DFT results

Within TM, Ag<sub>4</sub>InBi in F-43m is found to have a volume of the conventional unit cell of 483.9 Å³ and a number of formula units Z of 4. Within DFT (r2SCAN), famatinite InGa<sub>3</sub>As<sub>4</sub> is found to have a volume of the conventional unit cell of 385.7 Å³ and a number of formula units Z of 2. Within DFT (r2SCAN), Au3ZnGa in P21/m is found to have a volume of the conventional unit cell of 173.4 Å³ and a number of atoms in the cell of 10. CeMn2Ge2 in I4/mmm was studied in PET-OMat-S (machine-learned potential), where its volume of the conventional unit cell (10 atoms) equals 173.2 Å³. Ag3Co4Si4 in I-43m was studied in MS2, where its volume of the conventional unit cell equals 314.4 Å³, its number of atoms in the cell equals 22 and its volume per atom equals 14.29 Å³. NaLiTaNbS<sub>6</sub> in R3 was studied in MACE-MPA-0 (machine-learned potential), where its volume of the conventional unit cell (hexagonal axes) equals 633.7 Å³, its number of atoms in the cell equals 30 and its volume per atom equals 21.12 Å³. Within DFT (r2SCAN), NaLuGeO4 in Pnma is found to have a volume of the conventional unit cell (Z = 4) of 373.0 Å³. Within DFT (PBEsol), Be in P6<sub>3</sub>/mmc is found to have a volume of the conventional unit cell of 15.67 Å³ and a number of atoms in the cell of 2. SrPdCu<sub>4</sub> in F-43m was studied in HISS+SOC, where its volume of the conventional unit cell (Z = 4) equals 384.3 Å³ and its volume per atom equals 16.01 Å³. MnCoS in F-43m was studied in DFT (PBEsol), where its volume of the conventional unit cell equals 153.0 Å³, its number of formula units Z equals 4 and its volume per atom equals 12.75 Å³. Within DFT (r2SCAN), RbN<sub>3</sub> in R-3m is found to have a volume of the conventional unit cell (hexagonal axes) of 283.8 Å³, a number of formula units Z of 3 and a volume per atom of 23.65 Å³. Gd<sub>3</sub>WO<sub>6</sub>Cl<sub>3</sub> in P6<sub>3</sub>/m was studied in PBE+U, where its volume of the conventional unit cell (26 atoms) equals 395.2 Å³ and its volume per atom equals 15.20 Å³. Within DFT (r2SCAN), HfTaN<sub>2</sub> in Pbcm is found to have a volume of the conventional unit cell (16 atoms) of 177.1 Å³. m-ZrO<sub>2</sub> was studied in SevenNet-0 (machine-learned potential), where its volume of the conventional unit cell (Z = 4) equals 146.6 Å³. TiFe in Pm-3m was studied in PET-OMat-S (machine-learned potential), where its volume of the conventional unit cell (2 atoms) equals 25.77 Å³. Within BEEF-vdW, YNi<sub>3</sub>Cu<sub>2</sub> in P6/mmm is found to have a volume of the conventional unit cell of 86.05 Å³, a number of atoms in the cell of 6 and a volume per atom of 14.34 Å³. MgZnO<sub>2</sub> in P3m1 was studied in DFT (r2SCAN), where its volume of the conventional unit cell equals 47.24 Å³ and its number of formula units Z equals 1. Ga<sub>2</sub>Sb<sub>2</sub>Se<sub>3</sub>Te<sub>3</sub> in Cm was studied in PBE+D3(BJ), where its volume of the conventional unit cell equals 522.9 Å³, its number of formula units Z equals 2 and its volume per atom equals 26.15 Å³. Within r2SCAN+rVV10, L12 CrPd<sub>3</sub> (remark: not the ground state) is found to have a volume of the conventional unit cell of 58.12 Å³, a number of atoms in the cell of 4 and a volume per atom of 14.53 Å³. Ca<sub>2</sub>CrZrO<sub>6</sub> in P2<sub>1</sub>/c was studied in r2SCAN+U, where its volume of the conventional unit cell (Z = 2) equals 234.0 Å³. Within r2SCAN+rVV10, InFeI3 in C2/m is found to have a volume of the conventional unit cell of 769.4 Å³ and a number of atoms in the cell of 20. NOBr in Cm was studied in HSE06+D3, where its volume of the conventional unit cell (6 atoms) equals 124.1 Å³ and its volume per atom equals 20.69 Å³. Within PET-OMat-S (machine-learned potential), TaNbAsP in Imm2 is found to have a volume of the conventional unit cell of 134.9 Å³ and a number of formula units Z of 2. LaScNb2O8 in I-4 was studied in AM05, where its volume of the conventional unit cell equals 295.8 Å³ and its number of formula units Z equals 2.